{"compound": "Fm-3m Au(111) on P6/mmm ThIr5(0001), fit 2", "method": "r²SCAN+rVV10", "work of separation per unit area [J m-2]": 3.60, "shortest nearest-neighbour distance across the interface [Å]": 2.72, "work function of Au minus that of ThIr5 [eV]": 0.403}
{"compound": "rock-salt CaO", "space_group": "Fm-3m", "system": "(210) surface, ending in half a plane of CaO over CaO", "method": "r2SCAN meta-GGA", "surface energy [J m-2]": 1.32, "experiment": "CaO (Fm-3m): mean surface energy 1.3 J/m²"}
{"compound": "tetragonal SrCaPd5Ge2", "space_group": "P4/mmm", "method": "r2SCAN meta-GGA", "bare intraband plasma frequency ħω_p [eV]": 4.38, "lowest plasmon energy ħω_pl [eV]": 11.00, "−ε_1/ε_2 at 633 nm": 0.28, "solar absorptance of an opaque sample [%]": 39, "luminous transmittance T_lum for a 10 nm thin film [%]": 30, "spectral width of the hyperbolic regime [eV]": 0.00}
{"compound": "trigonal MgCdZnS3", "space_group": "P3m1", "system": "(0001) plane strained biaxially by -3.6%", "method": "HSE06 hybrid DFT", "calculated energy gap [eV]": 2.63}
{"compound": "rhombohedral Na3Ca3IO8", "space_group": "R-3m", "method": "r²SCAN+SOC", "SOC-induced valence-band spin splitting [meV]": 0.00, "valence-band spin-splitting strength α_v [eV Å]": 0.00, "CB spin splitting [meV]": 0.00, "coefficient α of the linear-in-k spin splitting in the conduction band [eV Å]": 0.00}
{"compound": "tetragonal Tl3FeCl5", "space_group": "I422", "method": "r²SCAN+U+rVV10", "m_e* (∥ ab) [mₑ]": 18, "electron effective mass along the c axis [mₑ]": 13}
{"compound": "monoclinic Ca4LaO(BO3)3", "space_group": "Cm", "method": "r2SCAN meta-GGA", "Pugh ratio (K/G)": 2.48, "compressional wave velocity [km s⁻¹]": 6.70, "shear sound velocity [km s⁻¹]": 3.43, "average sound velocity [km s⁻¹]": 3.84, "characteristic Debye temperature Θ [K]": 487, "minimum lattice thermal conductivity [W/(m K)]": 1.4}
{"compound": "rhombohedral GeSe", "space_group": "R-3m", "system": "absolute temperature 600 K", "method": "r²SCAN+rVV10", "frequency below which phonons contribute 50% of κ_L in 100 nm grains [cm^-1]": 57, "frequency below which phonons contribute 90% of κ_L in 100 nm grains [cm^-1]": 108}
{"compound": "CaZrPt2", "space_group": "P4/mmm", "method": "r2SCAN meta-GGA", "ε_2 at 0.5 eV excluding the intraband (Drude) term": 36, "ε_2 at 0.75 eV excluding the intraband (Drude) term": 38, "ε_2 at 1 eV excluding the intraband (Drude) term": 39, "ε_2 at 1.25 eV excluding the intraband (Drude) term": 21, "ε_2 at 1.5 eV excluding the intraband (Drude) term": 15, "ε_2 at 2 eV excluding the intraband (Drude) term": 11}
{"compound": "rhombohedral RhSn4S8", "space_group": "R-3m", "method": "r2SCAN meta-GGA", "total magnetic moment per atom [μ_B/atom]": 0.05}
{"compound": "triclinic C12H8Hg2I4N6", "space_group": "P-1", "method": "r²SCAN+rVV10", "elastic constant C44 [GPa]": 6.5, "elastic constant C55 [GPa]": 6.9, "elastic constant C66 [GPa]": 4.6, "elastic constant C14 [GPa]": 0.4, "elastic constant C15 [GPa]": 0.1, "elastic constant C16 [GPa]": -1.1}
{"compound": "tetragonal LaIrGeN", "space_group": "P4/nmm", "method": "r2SCAN meta-GGA", "luminous transmittance T_lum for a 10 nm thin film [%]": 49, "spectral width of the hyperbolic regime [eV]": 0.00, "mean interband ε″ (800–2500 nm)": 1.3}
{"compound": "MgAgAs-type TiPtGe", "method": "MS2", "volume [Å^3/atom]": 17.3}
{"compound": "(Sc0.979Al0.021)2O3", "space_group": "Ia-3", "system": "substitutionally disordered alloy", "method": "r2SCAN meta-GGA", "mixing energy per atom (ΔE_mix) [meV/atom]": 6.3, "enthalpic interaction parameter [eV per shared site]": 0.768, "ρ_calc [g/cm^3]": 3.85, "volume in excess of the Vegard's law prediction [%]": 0.0}
{"compound": "orthorhombic BaCaFeSe3", "space_group": "Cmcm", "method": "r²SCAN+rVV10", "first-neighbor distance r(Fe–Se) [Å]": 2.42, "first-neighbor distance r(Ca–Se) [Å]": 2.87, "first-neighbor distance r(Ba–Se) [Å]": 3.25}
{"compound": "rhombohedral SiP", "space_group": "R-3m", "method": "r²SCAN+rVV10", "formation energy per atom [eV/atom]": -0.17, "experiment": "SiP (Cmc21): formation enthalpy -62 kJ/mol (298 K, relative to white phosphorus)"}
{"compound": "ScMoCr4", "space_group": "F-43m", "method": "r2SCAN meta-GGA", "volume [Å^3/atom]": 13.6}
{"compound": "monoclinic C18H24Br4I2S8", "space_group": "C2/m", "method": "r²SCAN+rVV10", "Br NQCC (absolute value) [MHz]": 336, "highest Br NQR frequency [MHz]": 168}
{"compound": "orthorhombic CsNpVO6", "space_group": "Imma", "method": "r2SCAN meta-GGA", "calculated energy gap [eV]": 0.90}
{"compound": "tetragonal ScAsSb", "space_group": "P4/nmm", "method": "TM", "volume [Å^3/atom]": 21.8}
{"compound": "monoclinic LaAuZn2Si", "space_group": "C2", "system": "Sb_{Si}, substituted fraction x = 1/5", "method": "r2SCAN meta-GGA", "DOS within ~0.4 eV of E_F [states/eV per atom]": 0.330}
{"compound": "tetragonal Sr2YPd4Sb3", "space_group": "P-4m2", "method": "r2SCAN meta-GGA", "real permittivity ε′ at 633 nm": 0.30, "imaginary part of the dielectric function at 633 nm": 12}
{"compound": "monoclinic RhIr2Sn4", "space_group": "C2/m", "method": "r2SCAN meta-GGA", "color coordinate L*": 76, "CIELAB a*": 0.00, "color parameter b*": 7, "CIELAB chroma C*": 7}
{"compound": "Ag16Zn15MnF48", "space_group": "I4/mmm", "method": "HSE06 hybrid DFT", "calculated energy gap [eV]": 0.88}